{"formula": "Ca2Bi2O7", "sg": "Imma, No. 74", "case": "zirconium on the bismuth site (site 1 of 2), site fraction 1/8", "xc": "LDA", "remark": "doubtful: it includes the strain energy of another functional's geometry", "substitution energy [eV]": -6.61}
{"formula": "andalusite (Al2SiO5)", "case": "nickel on the aluminum site (6-fold site), site fraction 1/8", "xc": "AM05", "remark": "doubtful: it includes the strain energy of another functional's geometry", "substitution energy [eV]": 6.23}
{"formula": "B2 VRu", "sg": "Pm-3m", "case": "W substituting for V, 1 in 16", "xc": "PET-OMat-S (machine-learned potential)", "substitution energy [eV]": 0.93}
{"formula": "H8CdCuO4Cl4", "sg": "P-1, No. 2", "case": "bromine on the chlorine site (2-fold site), site fraction 1/12", "xc": "PBEsol", "remark": "doubtful", "substitution energy [eV]": 0.30}
{"formula": "MgAuCuO4", "sg": "Imma, No. 74", "case": "calcium on the magnesium site, site fraction 1/4", "xc": "r2SCAN+D3(BJ)-ATM+SOC", "remark": "doubtful: it includes the strain energy of another functional's geometry", "substitution energy [eV]": -0.80}
{"formula": "TiGe3O8", "sg": "Pmmm", "case": "Al substituting for Ge (site 2 of 3), 1 in 9", "xc": "SevenNet-0 (machine-learned potential)", "substitution energy [eV]": -2.30}
{"formula": "HfSn2PtSe8", "sg": "P3m1, No. 156", "case": "niobium on the tin site (site 1 of 2), site fraction 1/6", "xc": "PET-OMat-S+D3(BJ) (machine-learned potential)", "substitution energy [eV]": -0.75}
{"formula": "Cd3Hg2Se4Te", "sg": "P1, No. 1", "case": "zinc on the mercury site (next to 2 Se and 2 Te), site fraction 1/6", "xc": "SevenNet-l3i5 (machine-learned potential)", "substitution energy [eV]": -0.83}
{"formula": "Hf2V3Rh", "sg": "R-3m", "case": "Y substituting for Hf, 1 in 8", "xc": "PBEsol", "substitution energy [eV]": 1.22}
{"formula": "CoNi3GeSi3", "sg": "R3, No. 146", "case": "tin on the germanium site, site fraction 1/4", "xc": "r2SCAN", "substitution energy [eV]": 1.03}
{"formula": "scheelite-type SrMoO4", "sg": "I41/a", "case": "Ir substituting for Sr, 1 in 4", "xc": "HSE06", "substitution energy [eV]": 9.03}
{"formula": "Sr2Ag4GaSn3", "sg": "C222, No. 21", "case": "indium on the tin site (4-fold site), site fraction 1/9", "xc": "MACE-MPA-0 (machine-learned potential)", "substitution energy [eV]": 0.16}
{"formula": "TiMo2Si2C5", "sg": "P3m1, No. 156", "case": "gallium on the silicon site (site 1 of 2), site fraction 1/8", "xc": "r2SCAN", "substitution energy [eV]": 1.18}
{"formula": "Pd4Ni4Ge5Si3", "sg": "Pm", "case": "Al substituting for Ni (next to 5 Ge, 3 Ni, 1 Pd and 1 Si), 1 in 8", "xc": "r2SCAN", "substitution energy [eV]": 1.35}
{"formula": "Cd7Se3Te4", "sg": "R3m, No. 160", "case": "bromine on the tellurium site (site 1 of 4), site fraction 1/12", "xc": "HSE06", "remark": "doubtful: it includes the strain energy of another functional's geometry", "substitution energy [eV]": 0.52}
{"formula": "tetragonal scheelite BiVO4", "case": "platinum on the vanadium site, site fraction 1/4", "xc": "SCAN+rVV10", "remark": "doubtful: it includes the strain energy of another functional's geometry", "substitution energy [eV]": 10.14}
{"formula": "Sc2AlN3", "sg": "Pmmn, No. 59", "case": "zirconium on the scandium site (site 2 of 2), site fraction 1/16", "xc": "r2SCAN-L", "remark": "doubtful: it includes the strain energy of another functional's geometry", "substitution energy [eV]": 0.44}
{"formula": "Pt7In", "sg": "Fm-3m, No. 225", "case": "tin on the indium site, site fraction 1/4", "xc": "r2SCAN", "remark": "doubtful", "substitution energy [eV]": 0.30}
{"formula": "W2B", "sg": "I4/mcm, No. 140", "case": "selenium on the boron site, site fraction 1/8", "xc": "PBEsol", "substitution energy [eV]": 3.88}
{"formula": "MgAg2In", "sg": "Fm-3m, No. 225", "case": "cadmium on the silver site, site fraction 1/16", "xc": "OFR2", "remark": "doubtful: it includes the strain energy of another functional's geometry", "substitution energy [eV]": 0.55}
{"formula": "Cu2CdSnS2Se2", "sg": "Fmm2", "case": "P substituting for Se, 1 in 8", "xc": "PBEsol+D3(BJ)", "remark": "doubtful: it includes the strain energy of another functional's geometry", "substitution energy [eV]": 0.94}
{"formula": "SrVO3", "sg": "P21/m, No. 11", "case": "niobium on the vanadium site, site fraction 1/6", "xc": "HSE06", "substitution energy [eV]": 0.64}
{"formula": "Rh4SiP", "sg": "R-3m, No. 166", "case": "selenium on the phosphorus site, site fraction 1/4", "xc": "r2SCAN", "substitution energy [eV]": 1.84}
{"formula": "chalcopyrite ZnSnP2", "sg": "I-42d, No. 122", "case": "sulfur on the phosphorus site, site fraction 1/16", "xc": "r2SCAN", "substitution energy [eV]": 0.30}
{"formula": "MgB7", "sg": "C2/m", "case": "Te substituting for Mg (12-fold site), 1 in 8", "xc": "r2SCAN+rVV10", "substitution energy [eV]": 8.77}
{"formula": "Pd3Al", "sg": "I4/mcm, No. 140", "case": "tin on the aluminum site, site fraction 1/8", "xc": "r2SCAN+SOC", "remark": "doubtful: it includes the strain energy of another functional's geometry", "substitution energy [eV]": 0.79}
{"formula": "Cr4InGeC2", "sg": "P-6m2, No. 187", "case": "aluminum on the germanium site, site fraction 1/4", "xc": "r2SCAN", "remark": "doubtful", "substitution energy [eV]": -2.80}
{"formula": "ScAgZn2", "sg": "Fm-3m", "case": "La substituting for Sc, 1 in 8", "xc": "r2SCAN+SOC", "substitution energy [eV]": 0.69}
{"formula": "Pb2AlNbO6", "sg": "Fm-3m", "case": "Bi substituting for Pb, 1 in 8", "xc": "r2SCAN+rVV10", "substitution energy [eV]": 2.03}
{"formula": "Y2CI2", "sg": "R-3m, No. 166", "case": "silicon on the carbon site, site fraction 1/7", "xc": "rVV10", "substitution energy [eV]": -0.07}
{"formula": "PtPd9Sn2", "sg": "P4/mmm", "case": "Bi substituting for Sn, 1 in 4", "xc": "vdW-DF-cx", "remark": "doubtful: it includes the strain energy of another functional's geometry", "substitution energy [eV]": 1.20}
{"formula": "CaY2In9", "sg": "P4/mmm", "case": "Mg substituting for In (site 1 of 4), 1 in 18", "xc": "HSE06", "substitution energy [eV]": 0.00}